{"formula": "orthorhombic cobalt diselenide", "sg": "No. 58", "xc": "DFT (r2SCAN)", "rms displacement at 298 K (Co, a) [Å]": 0.071, "rms displacement at 298 K (Co, b) [Å]": 0.070, "rms displacement at 298 K (Co, c) [Å]": 0.073, "rms displacement at 298 K (Se, a) [Å]": 0.072, "rms displacement at 298 K (Se, b) [Å]": 0.069, "rms displacement at 298 K (Se, c) [Å]": 0.075}
{"formula": "Al3O4F", "sg": "No. 9", "xc": "DFT (r2SCAN)", "rms displacement at 298 K (F, a) [Å]": 0.071, "rms displacement at 298 K (F, b) [Å]": 0.070, "rms displacement at 298 K (F, c) [Å]": 0.077}
{"formula": "NaGe2N3", "sg": "Cmc21", "xc": "DFT (r2SCAN)", "rms displacement at 298 K (Na, a) [Å]": 0.097, "rms displacement at 298 K (Na, b) [Å]": 0.094, "rms displacement at 298 K (Na, c) [Å]": 0.104, "rms displacement at 298 K (Ge, a) [Å]": 0.057, "rms displacement at 298 K (Ge, b) [Å]": 0.056, "rms displacement at 298 K (Ge, c) [Å]": 0.055}
{"formula": "Cs3ZnH5", "sg": "No. 140", "xc": "DFT (r2SCAN)", "rms displacement at 298 K (Cs, c) [Å]": 0.183, "rms displacement at 298 K (Cs, perpendicular to c) [Å]": 0.185, "rms displacement at 298 K (Zn, c) [Å]": 0.141, "rms displacement at 298 K (Zn, perpendicular to c) [Å]": 0.160, "rms displacement at 298 K (H, c) [Å]": 0.230, "rms displacement at 298 K (H, perpendicular to c) [Å]": 0.234}
{"formula": "barium magnesium pyrophosphate", "sg": "No. 14", "xc": "DFT (r2SCAN)", "rms displacement at 298 K (Ba, a) [Å]": 0.085, "rms displacement at 298 K (Ba, b) [Å]": 0.082, "rms displacement at 298 K (Ba, c) [Å]": 0.107, "rms displacement at 298 K (Mg, a) [Å]": 0.086, "rms displacement at 298 K (Mg, b) [Å]": 0.077, "rms displacement at 298 K (Mg, c) [Å]": 0.095}
{"formula": "CaZrRuO6", "sg": "No. 163", "xc": "DFT (r2SCAN)", "rms displacement at 298 K (Ca, c) [Å]": 0.082, "rms displacement at 298 K (Ca, perpendicular to c) [Å]": 0.097, "rms displacement at 298 K (Zr, c) [Å]": 0.162, "rms displacement at 298 K (Zr, perpendicular to c) [Å]": 0.085, "rms displacement at 298 K (Ru, c) [Å]": 0.104, "rms displacement at 298 K (Ru, perpendicular to c) [Å]": 0.072}
{"formula": "1T-ZrS2", "sg": "P-3m1", "xc": "r2SCAN+rVV10", "rms displacement at 298 K (Zr, c) [Å]": 0.140, "rms displacement at 298 K (Zr, perpendicular to c) [Å]": 0.080, "rms displacement at 298 K (S, c) [Å]": 0.111, "rms displacement at 298 K (S, perpendicular to c) [Å]": 0.091}
{"formula": "ZrNi2P2", "sg": "No. 139", "xc": "DFT (r2SCAN)", "rms displacement at 298 K (Zr, c) [Å]": 0.071, "rms displacement at 298 K (Zr, perpendicular to c) [Å]": 0.087, "rms displacement at 298 K (Ni, c) [Å]": 0.103, "rms displacement at 298 K (Ni, perpendicular to c) [Å]": 0.073, "rms displacement at 298 K (P, c) [Å]": 0.071, "rms displacement at 298 K (P, perpendicular to c) [Å]": 0.074}
{"formula": "ZrTaC2", "sg": "R-3m", "xc": "DFT (r2SCAN)", "rms displacement at 298 K (Zr, c) [Å]": 0.053, "rms displacement at 298 K (Zr, perpendicular to c) [Å]": 0.050, "rms displacement at 298 K (Ta, c) [Å]": 0.050, "rms displacement at 298 K (Ta, perpendicular to c) [Å]": 0.055, "rms displacement at 298 K (C, c) [Å]": 0.059, "rms displacement at 298 K (C, perpendicular to c) [Å]": 0.059}
{"formula": "NdCrOSe2", "sg": "C2/m", "xc": "DFT (r2SCAN)", "rms displacement at 298 K (O, a) [Å]": 0.073, "rms displacement at 298 K (O, b) [Å]": 0.078, "rms displacement at 298 K (O, c) [Å]": 0.081, "rms displacement at 298 K (Se, a) [Å]": 0.079, "rms displacement at 298 K (Se, b) [Å]": 0.073, "rms displacement at 298 K (Se, c) [Å]": 0.075}
{"formula": "Ca2ZrWO6", "sg": "P21/c", "xc": "r2SCAN+U", "rms displacement at 298 K (W, a) [Å]": 0.053, "rms displacement at 298 K (W, b) [Å]": 0.051, "rms displacement at 298 K (W, c) [Å]": 0.054, "rms displacement at 298 K (O, a) [Å]": 0.083, "rms displacement at 298 K (O, b) [Å]": 0.082, "rms displacement at 298 K (O, c) [Å]": 0.085}
{"formula": "CoGeF6", "sg": "No. 148", "xc": "r2SCAN+U", "rms displacement at 298 K (Co, c) [Å]": 0.086, "rms displacement at 298 K (Co, perpendicular to c) [Å]": 0.085, "rms displacement at 298 K (Ge, c) [Å]": 0.074, "rms displacement at 298 K (Ge, perpendicular to c) [Å]": 0.079, "rms displacement at 298 K (F, c) [Å]": 0.110, "rms displacement at 298 K (F, perpendicular to c) [Å]": 0.108}